Calculated properties

We ran PBEsol+DMFT on Fe2InSi (P4/mmm) and found that its electronic specific-heat coefficient γ is 27.748 mJ/(mol K²). We ran PBEsol+DMFT on α-MoB2 (uniaxial [1-100] strain of -1%) and found that its electronic specific-heat coefficient γ is 4.086 mJ/(mol K²). Experimentally, unstrained MoB2 (phase not stated) has a Sommerfeld coefficient of 3.39 mJ/(mol K²). We ran PBEsol+DMFT on NiAgIn4 (P4/mmm) and found that its electronic specific-heat coefficient γ is 5.640 mJ/(mol K²). When Mg2RuIrZn2 (Cm) (2 + 2 superlattice) is calculated with PBEsol+DMFT, the electronic specific-heat coefficient γ is 15.834 mJ/(mol K²). We ran PBEsol+DMFT on the (001) monoclinic VP4 surface (C2/c) (10.8 Å thin film) and found that its electronic specific-heat coefficient γ is 12.415 mJ/(mol K²). When orthorhombic Zr2TiO4 (Fmmm) is calculated with PBEsol+DMFT, the electronic specific-heat coefficient γ is 7.056 mJ/(mol K²). When VWGe2Si2 (P4mm) is calculated with PBEsol+DMFT, the electronic specific-heat coefficient γ is 4.992 mJ/(mol K²). When the (110) cubic NaBa2RuO6 surface (Fm-3m) (11.6 Å thin film) is calculated with PBEsol+DMFT, the electronic specific-heat coefficient γ is 31.85 mJ/(mol K²). When tetragonal TaVSi2As2 (P4mm) (+1.2% equibiaxial strain in (110)) is calculated with PBEsol+DMFT, the electronic specific-heat coefficient γ is 4.830 mJ/(mol K²). When orthorhombic Ta3NbW2Cu2 (Pmm2) is calculated with PBEsol+DMFT, the electronic specific-heat coefficient γ is 19.496 mJ/(mol K²). We ran PBEsol+DMFT on the (0001) Ni3Sn-type Ni3In surface (8.3 Å thin film) and found that its electronic specific-heat coefficient γ is 52.08 mJ/(mol K²). When tetragonal LaRh2Si2 (I4/mmm) is calculated with PBEsol+DMFT, the electronic specific-heat coefficient γ is 7.465 mJ/(mol K²). When monoclinic HfNbSi4C6 (Cm) is calculated with PBEsol+DMFT, the electronic specific-heat coefficient γ is 15.17 mJ/(mol K²). We ran PBEsol+DMFT on orthorhombic IrCo2Cu2Al (Imm2) and found that its electronic specific-heat coefficient γ is 72.00 mJ/(mol K²). We ran PBEsol+DMFT on Sc2CoAs (Amm2) and found that its electronic specific-heat coefficient γ is 9.088 mJ/(mol K²). We ran PBEsol+DMFT on the (010) monoclinic Ni2GaS3 surface (Cc) (5.4 Å thin film) and found that its electronic specific-heat coefficient γ is 29.748 mJ/(mol K²).